Simulation summary

CoGe₂ (Cmce, No. 64), for T = 600 K / r²SCAN (remark: metallic, and in good metals electrons carry most of the heat; by r2SCAN, their part is 40 W/(m K) at 300 K; the lattice part leaves out scattering by electrons, so may be too high) / lattice thermal conductivity (a) 2.5 W/(m K) / lattice thermal conductivity (b) 3.5 W/(m K) / lattice thermal conductivity (c) 3.5 W/(m K)
Sr3SiP4 (Pnma), at 600 K / r²SCAN / lattice thermal conductivity 1.0 W/(m K) / isotopically pure lattice thermal conductivity 1.0 W/(m K) / lattice thermal conductivity in 100 nm grains 0.85 W/(m K) / lattice thermal diffusivity 0.61 mm²/s / isochoric heat capacity 1.64 MJ/(m³ K) / heat capacity weighted anharmonic linewidth percent of frequency 4.2
GaSbO₃ (R-3, No. 148), for T = 600 K / r²SCAN+rVV10 / lattice thermal conductivity 9.0 W/(m K) / isotopically pure lattice thermal conductivity 9.0 W/(m K) / lattice thermal conductivity in 100 nm grains 4.9 W/(m K) / lattice thermal diffusivity 3.4 mm²/s / isochoric heat capacity 2.62 MJ/(m³ K) / heat capacity weighted anharmonic linewidth percent of frequency 3.1
wurtzite-stannite Cu₂HgGeS₄ (Pmn2₁, No. 31), for T = 300 K / r²SCAN / lattice thermal conductivity (a) 2.1 W/(m K) / lattice thermal conductivity (b) 1.5 W/(m K) / lattice thermal conductivity (c) 1.6 W/(m K)
MgMnSe2 (R3m), at 300 K / r²SCAN+rVV10 / lattice thermal conductivity (a) 12 W/(m K) / lattice thermal conductivity (b) 12 W/(m K) / lattice thermal conductivity (c) 12 W/(m K)
KNaZnP₂O₇ (P2₁/c, No. 14), for T = 300 K / r²SCAN / lattice thermal conductivity 0.91 W/(m K) / isotopically pure lattice thermal conductivity 0.91 W/(m K) / lattice thermal conductivity in 100 nm grains 0.85 W/(m K) / lattice thermal diffusivity 0.44 mm²/s / isochoric heat capacity 2.04 MJ/(m³ K) / heat capacity weighted anharmonic linewidth percent of frequency 5.1
Y₂WO₆ (P4₂/mnm, No. 136), for T = 600 K / r²SCAN / lattice thermal conductivity (a) 4.0 W/(m K) / lattice thermal conductivity (b) 4.0 W/(m K) / lattice thermal conductivity (c) 3.3 W/(m K)
Mo₃Al₈ (C2/m, No. 12), for T = 300 K / r²SCAN / lattice thermal conductivity 14 W/(m K) / isotopically pure lattice thermal conductivity 14 W/(m K) / lattice thermal conductivity in 100 nm grains 9.2 W/(m K) / lattice thermal diffusivity 5.8 mm²/s / isochoric heat capacity 2.39 MJ/(m³ K) / heat capacity weighted anharmonic linewidth percent of frequency 0.68
Zn₃FeCr₈S₁₆ (R3m, No. 160), for T = 300 K / r²SCAN / lattice thermal conductivity 15 W/(m K) / isotopically pure lattice thermal conductivity 15 W/(m K) / lattice thermal conductivity in 100 nm grains 6.4 W/(m K) / lattice thermal diffusivity 7.4 mm²/s / isochoric heat capacity 2.05 MJ/(m³ K) / heat capacity weighted anharmonic linewidth percent of frequency 0.65
Al₄As₂O₉ (Pbam, No. 55), for T = 600 K / r²SCAN / lattice thermal conductivity (a) 6.3 W/(m K) / lattice thermal conductivity (b) 7.3 W/(m K) / lattice thermal conductivity (c) 9.7 W/(m K)
SbO₂F (Cc, No. 9), for T = 600 K / r²SCAN / lattice thermal conductivity 6.1 W/(m K) / isotopically pure lattice thermal conductivity 6.1 W/(m K) / lattice thermal conductivity in 100 nm grains 4.8 W/(m K) / lattice thermal diffusivity 2.0 mm²/s / isochoric heat capacity 3.04 MJ/(m³ K) / heat capacity weighted anharmonic linewidth percent of frequency 4.3
VO(PO4) (P4/n), at 600 K / r²SCAN+rVV10 / lattice thermal conductivity (a) 6.5 W/(m K) / lattice thermal conductivity (b) 6.5 W/(m K) / lattice thermal conductivity (c) 2.0 W/(m K)
HfF₄ (P2₁/c, No. 14), for T = 300 K / r²SCAN / lattice thermal conductivity (a) 5.4 W/(m K) / lattice thermal conductivity (b) 5.2 W/(m K) / lattice thermal conductivity (c) 4.0 W/(m K)
HfO2 (Pbca), at 600 K / r²SCAN / lattice thermal conductivity (a) 5.9 W/(m K) / lattice thermal conductivity (b) 5.4 W/(m K) / lattice thermal conductivity (c) 4.8 W/(m K)
BSF (P21/m), at 600 K / r²SCAN+rVV10 / lattice thermal conductivity (b) 7.5 W/(m K)
LaMoN₃ (R3c, No. 161), for T = 300 K / r²SCAN / lattice thermal conductivity (a) 5.4 W/(m K) / lattice thermal conductivity (b) 5.4 W/(m K) / lattice thermal conductivity (c) 4.9 W/(m K)
Cu3Au-type VIr₃, for T = 600 K / r²SCAN (remark: metallic, and in good metals electrons carry most of the heat; by r2SCAN, their part is 67 W/(m K) at 300 K; the lattice part leaves out scattering by electrons, so may be too high) / lattice thermal conductivity 5.7 W/(m K) / isotopically pure lattice thermal conductivity 5.7 W/(m K) / lattice thermal conductivity in 100 nm grains 4.9 W/(m K) / lattice thermal diffusivity 1.9 mm²/s / isochoric heat capacity 2.96 MJ/(m³ K) / heat capacity weighted anharmonic linewidth percent of frequency 2.1
SrCrP₂O₇ (P2₁/c, No. 14), for T = 300 K / r²SCAN+U / lattice thermal conductivity (a) 2.3 W/(m K) / lattice thermal conductivity (b) 2.5 W/(m K) / lattice thermal conductivity (c) 2.5 W/(m K)
TaVO4 (P2/c), at 600 K / r²SCAN+U / lattice thermal conductivity 5.7 W/(m K) / isotopically pure lattice thermal conductivity 5.7 W/(m K) / lattice thermal conductivity in 100 nm grains 4.3 W/(m K) / lattice thermal diffusivity 1.7 mm²/s / isochoric heat capacity 3.48 MJ/(m³ K) / heat capacity weighted anharmonic linewidth percent of frequency 3.4
coulsellite (Na₃CaMg₃AlF₁₄), for T = 300 K / r²SCAN / lattice thermal conductivity 2.1 W/(m K) / isotopically pure lattice thermal conductivity 2.1 W/(m K) / lattice thermal conductivity in 100 nm grains 1.9 W/(m K) / lattice thermal diffusivity 0.72 mm²/s / isochoric heat capacity 2.91 MJ/(m³ K) / heat capacity weighted anharmonic linewidth percent of frequency 7.8
CsHoSiS₄ (P2₁2₁2₁, No. 19), for T = 300 K / r²SCAN+rVV10 / lattice thermal conductivity (a) 1.0 W/(m K) / lattice thermal conductivity (b) 1.6 W/(m K) / lattice thermal conductivity (c) 0.50 W/(m K)
AgRhSnS₄ (Imma, No. 74), for T = 600 K / r²SCAN / lattice thermal conductivity 2.2 W/(m K) / isotopically pure lattice thermal conductivity 2.2 W/(m K) / lattice thermal conductivity in 100 nm grains 1.5 W/(m K) / lattice thermal diffusivity 1.1 mm²/s / isochoric heat capacity 1.98 MJ/(m³ K) / heat capacity weighted anharmonic linewidth percent of frequency 3.2
RbBiTe₂ (R-3m, No. 166), for T = 300 K / r²SCAN+rVV10 / lattice thermal conductivity 1.6 W/(m K) / isotopically pure lattice thermal conductivity 1.6 W/(m K) / lattice thermal conductivity in 100 nm grains 1.4 W/(m K) / lattice thermal diffusivity 1.5 mm²/s / isochoric heat capacity 1.07 MJ/(m³ K) / heat capacity weighted anharmonic linewidth percent of frequency 3.1
NiCrF₆ (R-3, No. 148), for T = 300 K / r²SCAN+U / lattice thermal conductivity (a) 6.9 W/(m K) / lattice thermal conductivity (b) 6.9 W/(m K) / lattice thermal conductivity (c) 9.4 W/(m K)